Within r²SCAN, Na2Sr2NCl3 (R-3m) is found to have a magnetic moment of 0.00 μB/formula unit.
Within GGA-PBEsol, LiNiN (lithium nickel nitride) (P-6m2) is found to have a net moment per formula unit of 0.00 μB.
KPtSn3 (I4mm) was studied in r²SCAN, where its magnetic moment per formula unit equals 0.00 μB.
RuMn3N (ruthenium manganese nitride) (C2) was studied in GGA-PBEsol (remark: not the ground state; doubtful), where its total magnetic moment equals 3.51 μB per formula unit.
the Pt-Zn-Ga compound Pt2ZnGa (I4/mmm) was studied in r²SCAN, where its net magnetic moment equals 0.00 μB per formula unit.
hexagonal antiperovskite Ba3SbN (P63/mmc) was studied in HSE, where its total spin moment equals 0.00 μB/formula unit.
Within r²SCAN, the Hf-Fe compound HfFe (Pm-3m) is found to have a magnetic moment per formula unit of 0.00 μB.
YCu5S4 (yttrium copper sulfide) (P2/m) was studied in r2SCAN+rVV10, where its total magnetic moment per formula unit equals 0.00 μB.
Within r2SCANh, Bi6MoO12 (bismuth molybdenum oxide) (P21) is found to have a net moment per formula unit of 0.00 μB.
Within r²SCAN, SnCa2PF3 (P63mc) is found to have a total spin moment of 0.00 μB per formula unit.
the Fe-Pt compound Fe2Pt (Cmmm) was studied in r²SCAN, where its magnetic moment equals 6.44 μB/formula unit.
Within r2SCAN+rVV10, KNaZn2P2 (potassium sodium zinc phosphide) (Pmma) is found to have a total magnetic moment of 0.00 μB per formula unit.
Sn4InMg2Cu9Te16 (P-4) was studied in r²SCAN, where its net magnetic moment per formula unit equals 0.00 μB.
Within r²SCAN, Co2Pd2Ni3 (Cm) (remark: another spin order may be lower) is found to have a net magnetic moment per formula unit of 6.86 μB.
Within r²SCAN, Sc5Tc3B4 (scandium technetium boride) (Pmmm) is found to have a net magnetic moment of 0.00 μB/formula unit.
Within r2SCAN+rVV10, TlPbBr3 (thallium lead bromide) (Cmcm) is found to have a net moment of 0.00 μB/formula unit.